{"formula": "Ba2SrBiO6", "sg": "P2_1/c", "xc": "r²SCAN", "mean phonon frequency [cm-1]": 229, "Debye temperature of the mean phonon frequency [K]": 439, "widest phonon gap [cm-1]": 99, "zero point energy [meV/atom]": 42.5, "isochoric specific heat at 298 K [J/(g K)]": 0.328}
{"formula": "Mg2FeH6 (magnesium iron hexahydride)", "sg": "Fm-3m", "xc": "r²SCAN", "electron Frohlich coupling": 2.38, "electron polaron binding [meV]": 130, "electron polaron mass [m_e]": 1.6, "mean longitudinal polar phonon [meV]": 53}
{"formula": "Y4GeO8", "sg": "Pnma", "case": "Y interstitial (Y(i)), in the growth limit that most favours this defect", "xc": "r2SCAN with HSE06 band edges", "remark": "further charges may be stable", "formation energy with Fermi level at valence band top (charge +3) [eV]": -3.11, "formation energy with Fermi level at valence band top (charge +2) [eV]": 0.08, "formation energy with Fermi level at valence band top (charge +1) [eV]": 1.93}
{"formula": "NaIF6", "sg": "R-3m", "xc": "LDA", "hole mass (harmonic mean over directions) [m_e]": 3.159}
{"formula": "MnCrVSe4", "sg": "Cm", "case": "at 300 kelvin", "xc": "r²SCAN", "median free path (heat carriers) [nm]": 20, "median speed (heat carriers) [km/s]": 2.2, "median lifetime (heat carriers) [ps]": 8.6}
{"formula": "ZrSe3 on BiTeI", "xc": "r2SCAN+rVV10", "binding energy [meV/Å²]": 12.8, "spacing [Å]": 3.62, "interface dipole [eV]": -0.0126}
{"formula": "KPO3 (potassium metaphosphate)", "sg": "P2_1/c", "case": "O-site C (C(O)), Wyckoff site 4e at 0.16, 0.04, 0.14, growth conditions giving the lowest defect formation energy", "xc": "r2SCAN with HSE06 band edges", "formation energy with Fermi level at valence band top (charge +2) [eV]": -0.13, "formation energy with Fermi level at valence band top (charge +1) [eV]": 2.18, "formation energy with Fermi level at valence band top (charge 0) [eV]": 4.19, "formation energy with Fermi level at valence band top (charge -1) [eV]": 7.34, "formation energy with Fermi level at valence band top (charge -2) [eV]": 13.00}
{"formula": "Co2As2O7 (cobalt pyroarsenate)", "sg": "Cm", "xc": "r2SCAN+U", "electron density of states mass [m_e]": 0.39, "effective density of conduction states at 300 K [per cm³]": 6.1e+18, "distance to the next conduction band of its spin [eV]": 0.80, "hole mass [m_e]": 16, "hole density of states mass [m_e]": 18, "effective density of valence states at 300 K [per cm³]": 2e+21}
{"formula": "La2ONAt", "sg": "C2/m", "xc": "r2SCAN+rVV10 shifted to the HSE06 gap", "onset of direct absorption at 1 per μm [eV]": 3.39, "theoretical onset above band gap [eV]": 0.42, "onset of direct absorption at 10 per μm [eV]": 3.92, "direct absorption at 589 nm [per μm]": 0.00, "efficiency of an ideal solar cell 0.5 μm thick by direct absorption [%]": 1.7}
{"formula": "ScPd2Al", "sg": "Pnma", "xc": "r²SCAN", "net moment [μB per atom]": 0.00}
{"formula": "LuMgScTiO6", "sg": "R-3", "xc": "HSE06", "theoretical band gap [eV]": 4.82}
{"formula": "Co3O3(PO4)", "sg": "R3m", "xc": "r2SCAN+U", "energy above hull [meV/atom]": 69, "density [g/cm³]": 4.34}
{"formula": "Mg2FeRuO6", "sg": "R3", "xc": "r2SCAN+U and HSE06", "elastic constant (C11) [GPa]": 316, "elastic constant (C12) [GPa]": 131, "elastic constant (C13) [GPa]": 117, "elastic constant (C33) [GPa]": 280, "elastic constant (C44) [GPa]": 88.9, "elastic constant (C14) [GPa]": 9.7}
{"formula": "Sr2Hf3O8", "sg": "C2/m", "case": "Hf-site vacancy (V(Hf)), Wyckoff position 4h (0, 0.26, 0.5)", "xc": "HSE06", "transition level above valence band (0/-1) [eV]": 1.63, "transition level below conduction band (0/-1) [eV]": 4.32, "transition level above valence band (-1/-2) [eV]": 2.23, "transition level below conduction band (-1/-2) [eV]": 3.72, "transition level above valence band (-2/-4) [eV]": 2.50, "transition level below conduction band (-2/-4) [eV]": 3.45}
{"formula": "Rb3Cu2HgF9", "sg": "P-3m1", "xc": "r²SCAN", "theoretical band gap with spin-orbit coupling [eV]": 0.00}
{"formula": "SrZnSe2", "sg": "Pmn2_1", "xc": "ensemble Monte Carlo (on r2SCAN's valleys corrected by HSE06)", "mean velocity of electrons over their first 50 nm at 100 kV/cm [10⁷ cm/s]": 0.89, "drift velocity of electrons at 100 kV/cm [10⁷ cm/s]": 0.96}
{"formula": "chalcopyrite CdGeAs2", "sg": "I-42d", "xc": "HSE06", "theoretical band gap [eV]": 0.52, "observed": "band gap = 0.53 eV"}
{"formula": "ZnTiO3(10-14)/Y2O3(110) heterojunction", "xc": "r2SCAN+rVV10 with HSE06 band edges", "valence offset (film less substrate) [eV]": -0.49, "conduction offset (film less substrate) [eV]": -1.41}
{"formula": "La3Cu3Sb4", "sg": "I-43d", "xc": "r2SCAN+SOC", "remark": "The undoped crystal's own electrons and holes change the coefficient by 10 μV/K or more up to 10¹⁹ per cm³ at 600 K and up to 10²⁰ at 900 K, and the second set's often at heavier doping and lower temperature too. Those values, of which some even have their sign reversed, hang on the gap, and on giving electrons and holes the same relaxation time. r2SCAN usually makes a gap too narrow. HSE06 gives these bands a gap of 0.40 eV", "undoped conductivity over relaxation time (300 K) [×10¹⁸ per Ω m s]": 0.0064, "undoped conductivity over relaxation time (600 K) [×10¹⁸ per Ω m s]": 0.33, "undoped conductivity over relaxation time (900 K) [×10¹⁸ per Ω m s]": 1.5}
{"formula": "a-(In2O3)0.333(MgO)0.4(WO3)0.267", "xc": "r2SCAN+rVV10", "remark": "a learned potential made the glass; this method failed its lab check; its conductivities tend to be low", "Allen-Feldman thermal conductivity (100 K) [W/(m K)]": 0.376, "Allen-Feldman thermal conductivity (150 K) [W/(m K)]": 0.504, "Allen-Feldman thermal conductivity (200 K) [W/(m K)]": 0.593, "Allen-Feldman thermal conductivity (250 K) [W/(m K)]": 0.654, "Allen-Feldman thermal conductivity (400 K) [W/(m K)]": 0.749, "Allen-Feldman thermal conductivity (500 K) [W/(m K)]": 0.778}
{"formula": "InNbRuS5", "sg": "I-4", "xc": "r2SCAN+rVV10", "net moment [μB per atom]": 0.00}
{"formula": "Bi2Se2Te", "sg": "R3m", "case": "sheet, 2 layers", "xc": "HSE06+D3", "cleavage energy [J/m²]": 0.26}
{"formula": "Na(110)/YNi2(110) interface", "xc": "r2SCAN+rVV10", "work of separation [J/m²]": 1.36, "shortest distance across [Å]": 2.81, "contact potential [eV]": -1.11}
{"formula": "PbTiF6", "sg": "Fm-3m", "case": "on the lattice of CaTiF6", "xc": "LDA", "lowest optical phonon at the zone centre (negative if imaginary) [cm⁻¹]": -142.6}
{"formula": "Tl2HfSe3", "sg": "P2_1/m", "case": "Hf-site Nb (Nb(Hf))", "xc": "r2SCAN+rVV10 with HSE06 band edges", "transition level above valence band (+1/0) [eV]": 0.18, "transition level below conduction band (+1/0) [eV]": 0.84, "transition level above valence band (0/-1) [eV]": 0.64, "transition level below conduction band (0/-1) [eV]": 0.38, "transition level above valence band (-1/-2) [eV]": 0.96, "transition level below conduction band (-1/-2) [eV]": 0.07}
{"formula": "Ni6Ge2Sb", "sg": "P-62m", "xc": "r²SCAN", "permittivity at 633 nm (ε1)": -4.9, "permittivity at 633 nm (ε2)": 17}
{"formula": "Fr2NaScF6", "sg": "Fm-3m", "xc": "r²SCAN", "bulk modulus [GPa]": 39}
{"formula": "NiPt3Ge", "sg": "Pnma", "xc": "r²SCAN", "sizes of spin moments (with spin-orbit coupling, Ni) [μB]": 0.82}
{"formula": "HfPd5Ag2", "sg": "I4/mmm", "xc": "r²SCAN", "volume [Å³ per atom]": 15.9}
{"formula": "Y3ScS6", "sg": "R-3", "xc": "r²SCAN", "shear modulus [GPa]": 27.2, "Young's modulus [GPa]": 72.5, "Poisson ratio": 0.33, "density [g/cm³]": 3.41, "hydrostatic bulk modulus [GPa]": 72.4, "universal anisotropy index": 0.26}
{"formula": "NbNi3Al2", "sg": "P4/mmm", "xc": "r²SCAN", "unscreened plasma energy of free electrons [eV]": 6.32, "least unscreened plasma energy over polarisations [eV]": 5.04, "lowest plasmon [eV]": 19.01, "sunlight absorbed by an opaque piece [%]": 40, "daylight through a 10 nm film [%]": 33, "width of hyperbolic range [eV]": 0.00}
{"formula": "ordered Sn0.25Ge0.5Si0.25", "sg": "I-42d", "case": "at 300 kelvin", "xc": "r²SCAN", "lattice thermal conductivity within one 100 nm grain (a) [W/(m K)]": 9.4, "lattice thermal conductivity within one 100 nm grain (b) [W/(m K)]": 9.4, "lattice thermal conductivity within one 100 nm grain (c) [W/(m K)]": 7.2}